Calculated properties

compound, space group, case, functional, remark, result
Y2ScAs2, "P4/mbm, no. 127", -, r2SCAN, -, logarithmic volume derivative of the magnetic moment 1.85; bulk modulus B 83.0 GPa
MgLa2VO6, R-3, "neutral O vacancy, 30-atom cell", HSE06, -, total spin moment per cell 5 Bohr magnetons; maximum site-projected spin moment 1.786 Bohr magnetons
CuGaO3, "Ibca, no. 73", -, r2SCAN, -, formation energy -1.3 eV atom⁻¹
NiNCl2, "C2/m, no. 12", -, r²SCAN+U+rVV10, -, mean atomic spin moment of nickel including its induced spin density 2 Bohr magnetons
FeRh6Pt5, "Immm, no. 71", -, r2SCAN, -, magnetic moment per atom 0.0 μB per atom
beta-silver metavanadate, "Cm, no. 8", "strontium incorporated on the silver sublattice (Sr(Ag)), 2a (0.3, 0, 0.91)", r²SCAN with HSE06 band edges, further charges may be stable, unpaired electron number in the q = +1 state 0.00; unpaired electron number in the q = 0 state 1
GaSnBi2, "Fm-3m, no. 225", -, SevenNet-l3i5 (machine-learned potential), -, volume 28 Å3/atom
Tl2AlF6, "C2/m, no. 12", -, r2SCAN, -, DOS near EF (about ±0.2 eV) 0.388 states/eV per atom
VCuAl, "P4/nmm, no. 129", "(100) biaxial strain, ε = -1.5%", PET-OMAD-S (machine-learned potential), -, strain energy Es 2.403 meV/atom; average in-plane stress (tensile positive) -1.916 GPa
Mg4In2N(103) slab, "I4_1/amd, no. 141", "outermost layer Mg (out of Mg2In), subsurface MgIn (out of Mg2In) and Mg2InN", r2SCAN, -, surface energy per unit area 1.0 J m⁻²
Cs2H2S, "C2/c, no. 15", -, LDA, -, softest optical mode frequency at q = 0 (negative if unstable) 27.79 cm-1
TiIrSi(100) slab, "Pnma, no. 62", "outermost layer Ti, subsurface Ir", r2SCAN, -, outward shift δz of outer Ti atoms with respect to mid-slab -0.30 Å
YbCuW2O8, "P2/c, no. 13", -, r2SCAN, -, plasma energy ħω_p 0.50 eV; root-mean-square Fermi velocity 0.43 ×10⁵ m/s; resistivity–mean free path product (ρλ) 99.1 ×10⁻¹⁶ Ω m²; minimum plasma energy ħω_p 0.32 eV; largest principal plasma frequency 0.65 eV; electrical resistivity times electron mean free path (ρ·λ) for transport along the best axis 68.0 ×10⁻¹⁶ Ω m²
Ag3IrCl8, "C222, no. 21", -, r²SCAN+rVV10, -, silver 4d occupation number per atom 9.7; Ag 4d-band center vs. EF (occupied states) -2.83 eV; iridium 5d occupation number per atom 7.3; Ir 5d-band center vs. EF (occupied states) -2.86 eV; chlorine 3p occupation number per atom 5.4; Cl 3p-band center vs. EF (occupied states) -3.14 eV
SrCuMn2Se4, "Cmcm, no. 63", -, r2SCAN, -, average Bader volume of Sr 18.8 Å3; average Bader volume of Cu 13.1 Å3; average Bader volume of Mn 12.5 Å3; average Bader volume of Se 29.4 Å3
aluminum(111) on aluminum fluoride (11−20), -, -, r²SCAN+rVV10, -, interfacial separation 2.71 Å
MnTiV2O6, P1, -, r²SCAN+U, -, calculated band gap 1.0 eV
CaLa2PtN, "P4/mmm, no. 123", -, HSE06, -, softest optical mode frequency at q = 0 (negative if unstable) -46.28 cm-1
FrW2O6, "I4_1/amd, no. 141", -, r²SCAN+U, -, site-projected magnetic moment of W 0.26 Bohr magnetons
Ag2BiMnS4, Pmn21, -, r2SCAN, -, DOS at the Fermi level 0.30 per eV per atom
Hf3Zr6N, Cmc21, (150) surface, r2SCAN, -, workfunction 3.2 eV
Li4MnPd5, "P4/mmm, no. 123", -, r2SCAN, not the ground state, volume 13 Å3/atom
LiMoBr6, "C2/m, no. 12", -, r²SCAN+U+rVV10, -, magnetic moment per atom 0.1 μB per atom
Pd5AgSi, "P4/mmm, no. 123", -, r2SCAN, -, Pd 4d partial density of states at the Fermi level per eV per Pd atom 0.25; Ag 4d partial density of states at the Fermi level per eV per Ag atom 0.12; Si 3p partial density of states at the Fermi level per eV per Si atom 0.31
MnNi9Ga2, "P4/mmm, no. 123", -, r2SCAN, -, calculated band gap 0.0 eV
TiMn2Ir3, Cmmm, -, r2SCAN, -, shortest Ti–Ir bond length 2.62 Å; shortest Mn–Ir bond length 2.65 Å
In4Sn3O12, "P1, no. 1", temp. 300 K, r2SCAN, -, frequency at 50% cumulative lattice thermal conductivity 49 cm-1; frequency at 90% cumulative lattice thermal conductivity 155 cm-1
NaBH4 (sodium borohydride), "P4_2/nmc, no. 137", -, r2SCAN, -, volume 9 Å3/atom
Fr2KCrH6, "Fm-3m, no. 225", -, r2SCAN, -, critical temperature for antiferromagnetic order 0.74 K; mean-field transition temperature TMF 1.3 K; Curie–Weiss temperature -4.3 K; magnon bandwidth 0.48 meV
BaPd5Ga3, "Cmcm, no. 63", -, r2SCAN, -, interband imaginary permittivity ε″ at 3 eV 8.6; interband imaginary permittivity ε″ at 5 eV 4.4
GaHf3N2(10-12) slab, "P6_3/mmc, no. 194", -, r2SCAN, -, workfunction 3.5 eV
Ag2GaBO4, I-4, electrons, r²SCAN + SOC, "The undoped crystal's own electrons and holes change the coefficient by 10 μV/K or more up to 10¹⁸ per cm³ at 900 K, and the second set's often at heavier doping and lower temperature too. Those values hang on the gap, and on giving electrons and holes the same relaxation time. r2SCAN usually makes a gap too narrow. HSE06 gives these bands a gap of 2.03 eV", Seebeck coefficient at 900 K and a carrier concentration of 1e+18 cm⁻³ -412 uV/K; Seebeck coefficient at 900 K and a carrier concentration of 1e+19 cm⁻³ -296 uV/K; Seebeck coefficient at 900 K and a carrier concentration of 1e+20 cm⁻³ -126 uV/K